With r²SCAN, we obtain for VNiGa in I4mm, No. 107 a Vzz at the V nucleus of 2.19 ×10²¹ V/m², an asymmetry parameter η of the V EFG tensor of 0.28, an unsigned quadrupole coupling constant (QCC) of V of 2.76 MHz, a highest V NQR frequency of 0.586 MHz, a Vzz at the Ni nucleus of -0.67 ×10²¹ V/m² and an asymmetry parameter η of the Ni EFG tensor of 0.07.

Calculations on the Be(Ga)–Si(Ga) complex in monoclinic Ga₂O₃ with HSE06 (remark: shallow levels aren't counted) yield a most positive stable net charge of 1 e and a q_min (most negative stable charge) of 0 e.

With HSE06+SOC, we obtain for p-type conduction in Ag₂MgSnSe₄ in I4̄, No. 82 a maximum S²σ/τ at 300 K for abs(S) ≥ 100 μV/K of 7.3 ×10¹⁰ W/(m K² s).

With r2SCAN+rVV10 with HSE06 band edges, we obtain for the point defect Liᵢ in Sn(IO₃)₄ in P1̄, No. 2 (Δμ from equilibrium with the host's decomposition products) (remark: further charges may be stable) a formation energy with the Fermi level at midgap of 0.38 eV.

Calculations on TcO(SO₄) in C2/c, No. 15 with r²SCAN yield a ΔHf of -1.44 eV atom⁻¹.

Calculations on ordered Mg₀.₈Zn₀.₂Pt₃ in P4/mmm, No. 123 with r²SCAN yield a ħω_p of 5.74 eV, an rms band velocity at the Fermi level of 4.45 ×10⁵ m/s, a ρλ of 7.59 ×10⁻¹⁶ Ω m², a ħω_p,min of 5.21 eV, a largest principal plasma frequency of 5.98 eV and a resistivity scaling figure of merit ρλ for the best axis of 7.00 ×10⁻¹⁶ Ω m².

Calculations on MgO in R3̄m, No. 166 with G0W0+BSE yield an electron–hole binding energy of the lowest direct excitonic state of 0.803 eV, a first bright exciton energy EX of 6.175 eV and a refractive index at 589 nm including excitonic effects of 1.690. Experiment gives MgO (Fm-3m) an exciton binding energy of 89 meV and a refractive index of 1.74 (at 589 nm).

Calculations on a FeRh(110)/ZnTe(110) junction with r2SCAN+rVV10 (remark: this method failed a lab check: work of separation) yield a W_sep of 1.59 J m⁻².

Calculations on MgCdZn4Se6 in P3m1 (-2.25% uniaxial strain along [1-100]) with PET-OMat-S+D3(BJ) (machine-learned potential) yield a cell volume per atom of 23.9 Å³ per atom.

Calculations on Ba₂Cu₃P₄ in Ibam, No. 72 with r²SCAN yield a C44 of 28.6 GPa, a C55 of 54.1 GPa and a C66 of 48.2 GPa.

With r2SCAN+U, we obtain for BiNi₂ScO₆ in R3, No. 146 an energy above the convex hull of 7 meV per atom, a ρ_calc of 6.83 g/cc and an E_form (SOC) of -1.792 eV atom⁻¹.

With DD-RSH-CAM, we obtain for the point defect V(O) in orthorhombic perovskite SrZrO₃ in Pnma, No. 62 (4c site (0.48, 0.25, 0.57)) (remark: further charges may be stable) a (+1/+2) defect level above the top of the valence band of 4.37 eV, a (+1/+2) defect level below the bottom of the conduction band of 2.22 eV, a (0/+1) defect level above the top of the valence band of 5.32 eV and a (0/+1) defect level below the bottom of the conduction band of 1.27 eV.

With r²SCAN, we obtain for Ca₅C₂Se in Cm, No. 8 a bulk modulus B0 of 28 GPa.

With HSE06, we obtain for ordered SrTe₀.₂₅S₀.₇₅ in R3̄m, No. 166 a computed band gap Eg of 2.25 eV.

With LDA, we obtain for MoPt₃ in P4/mmm, No. 123 a cell volume per atom of 14.7 Å³ per atom.

Calculations on Mg₂TaN₃ in Cmc2₁, No. 36 with PET-OMAD-S (machine-learned potential) (remark: without LO-TO splitting) yield a highest-frequency Γ mode without LO–TO splitting of 847 cm⁻¹.